{"compound": "cubic CaS(100)/tetragonal Si₃Ge(110) [diamond structure (100)] stack", "method": "r2SCAN+rVV10 with HSE06 band edges", "VBO (CaS relative to Si₃Ge) [eV]": -2.31, "CBO (CaS relative to Si₃Ge) [eV]": 0.261}
{"compound": "Ge₂Sn₇C", "space_group": "Imm2, #44", "method": "r²SCAN", "atomic volume [Å³ per atom]": 28.5}
{"compound": "ordered In₀.₅Al₀.₅P", "space_group": "P4̄m2, #115", "system": "+1% biaxial strain parallel to (001)", "method": "r²SCAN", "ε_⊥ (normal to the (001) plane) [%]": -1.061}
{"compound": "C9H10HoN3O9", "space_group": "P-1", "method": "r2SCAN+rVV10", "compression modulus [GPa]": 29}
{"compound": "Cd₃Zn₄SSe₆", "space_group": "Cm, #8", "method": "BLYP", "conduction-band effective mass [mₑ]": 0.09}
{"compound": "ordered W₀.₇₅Mo₀.₂₅Te₂", "space_group": "P6₃/mmc, #194", "system": "temperature: 900, bands: hse06, carriers: electrons, doping: 19", "method": "r2SCAN's bands fitted to HSE06's (with spin-orbit coupling)", "bandgap of the input band structure (HSE06 with SOC) [eV]": 1.15}
{"compound": "Li2InGaSe4", "space_group": "I-4", "system": "on the lattice of Li2InGaS4", "method": "MACE-MPA-0 (machine-learned potential)", "minimum optical phonon frequency ω_min at the Γ point (imaginary modes negative) [cm^-1]": 54.82}
{"compound": "Fr₂NaI", "space_group": "P4/mmm, #123", "method": "r2SCAN+rVV10", "calculated band-gap energy [eV]": 0.00}
{"compound": "ordered Mg₀.₄Cd₀.₆S₀.₆Se₀.₄", "space_group": "Imm2, #44", "method": "r²SCAN", "hole effective mass (harmonic mean over directions) [mₑ]": 0.541}
{"compound": "Ba(AsF₆)F", "space_group": "P1̄, #2", "system": "p-type conduction", "method": "HSE06+SOC", "peak thermoelectric power factor per relaxation time at room temperature [×10¹⁰ W/(m K² s)]": 13, "peak thermoelectric power factor per relaxation time at 600 K [×10¹⁰ W/(m K² s)]": 15, "peak thermoelectric power factor per relaxation time at 900 K [×10¹⁰ W/(m K² s)]": 16}
{"compound": "CaLa6OsI12", "space_group": "R-3", "method": "r2SCAN+rVV10", "La–Os nearest-neighbor distance [Å]": 2.86, "Ca–I nearest-neighbor distance [Å]": 3.13, "La–I nearest-neighbor distance [Å]": 3.25}
{"compound": "Ti₄Rh₁₅Sn", "space_group": "P4/mmm, #123", "method": "r²SCAN", "Drude plasma frequency [eV]": 4.41, "v_F,rms [×10⁵ m/s]": 3.43, "λ × ρ_0 [×10⁻¹⁶ Ω m²]": 9.89, "smallest intraband plasma frequency [eV]": 3.48, "plasma frequency along the direction where it is highest [eV]": 4.80, "ρλ along the most favorable axis [×10⁻¹⁶ Ω m²]": 8.27}